First-principles data

crystal  symmetry  method  log-log slope of magnetic moment versus volume  bulk modulus −V(∂P/∂V) [GPa]  experiment
Fe6Ge2C  P4/mmm, tetragonal  r2SCAN meta-GGA  1.01  149  -
Pd  R-3m  r2SCAN meta-GGA  0.18  182  Pd (fcc, Fm-3m): bulk modulus 181 GPa (298 K)